With DFT-r2SCAN, we obtain for PdInSb₄ (P4/mmm, no. 123) a volume of the unit cell (Z = 1) of 166.2 Å³ and a volume per atom of 27.70 Å³.

Calculations on NbF4 (I4/mmm) with r²SCAN+rVV10 yield a cell volume of 130.9 Å³ and a number of formula units Z of 2.

With DFT-PBE, we obtain for CdIn₂GeO₆ (P6̄m2, no. 187) a unit cell volume (10 atoms) of 137.2 Å³.

Calculations on ordered Mg₀.₂₅Cd₀.₇₅O (Pmmm, no. 47) with DFT-r2SCAN yield a unit cell volume (8 atoms) of 98.74 Å³.

Calculations on CuAu₃Li₁₆ (I4/m, no. 87) with DFT-r2SCAN yield a unit cell volume (Z = 2) of 638.9 Å³.

With DFT-r2SCAN, we obtain for Sc₃Pd₂Ga₃ (P6̄2m, no. 189) a conventional cell volume (8 atoms) of 144.6 Å³ and a volume per atom of 18.07 Å³.

With HSEsol, we obtain for ZrAs (R3m, no. 160) a unit cell volume (hexagonal axes, Z = 6) of 236.9 Å³ and a volume per atom of 19.74 Å³.

Calculations on Ru₃RhPt₂ (P3m1, no. 156) with DFT (LDA) yield a unit cell volume (Z = 1) of 82.83 Å³.

Calculations on Cr₄AgZnO₈ (F4̄3m, no. 216) with DFT-PBEsol yield a volume of the conventional unit cell (Z = 4) of 595.7 Å³.

With optPBE-vdW, we obtain for ScZr₂Mg (I4̄m2, no. 119) a cell volume V (Z = 2) of 181.6 Å³.

With DFT-HSE06, we obtain for Sb₄SeTe₅ (C2/m, no. 12) a unit cell volume of 674.1 Å³, a number of formula units Z of 2 and a volume per atom of 33.70 Å³.

With r²SCANh, we obtain for HfSn₇O₈(SO₄)₈ (P1̄, no. 2) a unit cell volume of 740.3 Å³ and a number of formula units Z of 1.

Calculations on Mn (Im-3m) with PW91 (remark: not the ground state) yield a unit cell volume (2 atoms) of 21.89 Å³ and a volume per atom of 10.95 Å³.

With DFT-r2SCAN, we obtain for CaCuZn₁₁ (C2/m, no. 12) a cell volume (Z = 2) of 391.8 Å³.

With DFT (LDA), we obtain for HgSb (Pbca, no. 61) a volume of the unit cell of 447.7 Å³, a number of formula units Z of 8 and a volume per atom of 27.98 Å³.

Calculations on Lu₄Hf₂O₇N₂ (C2/m, no. 12) with DFT-r2SCAN yield a cell volume V of 379.2 Å³, a number of formula units Z of 2 and a volume per atom of 12.64 Å³.

Calculations on SrCdZnAs₂ (P3m1, no. 156) with PBEsol+U yield a unit cell volume of 117.6 Å³ and a number of atoms in the cell of 5.

With DFT-r2SCAN, we obtain for TlCuPSe₃ (P2₁/c, no. 14) a volume of the unit cell of 628.3 Å³, a number of formula units Z of 4 and a volume per atom of 26.18 Å³.

With DFT-PBEsol, we obtain for Nb₃Au (P4/mmm, no. 123) a volume of the conventional unit cell (Z = 1) of 69.57 Å³.

Calculations on Cd₆S₅Se (P31m, no. 157) with DFT-r2SCAN yield a cell volume V of 311.3 Å³ and a number of formula units Z of 1.

With MACE-MPA-0+D3(BJ) (machine-learned potential), we obtain for HfWN₂O₂ (C2/m, no. 12) a unit cell volume of 341.1 Å³, a number of atoms in the cell of 24 and a volume per atom of 14.21 Å³.

With DFT-PBEsol, we obtain for BaCaPd₃PtTl₂In₂ (Pm, no. 6) a unit cell volume of 235.8 Å³, a number of atoms in the cell of 10 and a volume per atom of 23.58 Å³.

With DFT-HSE06, we obtain for Nb₂W₅ (R3̄m, no. 166) a cell volume (hexagonal axes, 21 atoms) of 342.2 Å³.

With DFT-PBEsol, we obtain for Sr₂InNbS₆ (Pmm2, no. 25) a cell volume V of 250.7 Å³ and a number of formula units Z of 1.

With DFT-r2SCAN, we obtain for Y6Co2Hg (Immm) a volume of the unit cell (36 atoms) of 909.7 Å³.

With DFT-r2SCAN, we obtain for Pd₂CdAuZn (Cmcm, no. 63) a volume of the conventional unit cell of 318.4 Å³, a number of formula units Z of 4 and a volume per atom of 15.92 Å³.

With PET-OMAD-S (machine-learned potential), we obtain for rock-salt LaS (Fm-3m) a volume of the conventional unit cell of 197.5 Å³, a number of atoms in the cell of 8 and a volume per atom of 24.69 Å³.

Calculations on Rb₄SiO₄ (I4̄, no. 82) with DFT-r2SCAN yield a unit cell volume (18 atoms) of 374.2 Å³.

With B3LYP, we obtain for antifluorite Li₂Se a unit cell volume (Z = 4) of 218.9 Å³.

With DFT-PBEsol, we obtain for YB₄ (P4/mbm, no. 127) a cell volume of 199.1 Å³, a number of atoms in the cell of 20 and a volume per atom of 9.956 Å³.

Calculations on InGa₃Se₄ (P3m1, no. 156) with r²SCAN+D3(BJ) yield a volume of the conventional unit cell of 410.2 Å³ and a number of formula units Z of 2.

Calculations on In₂Ga₄PAs₅ (P3m1, no. 156) with HISS yield a volume of the unit cell (12 atoms) of 285.4 Å³ and a volume per atom of 23.78 Å³.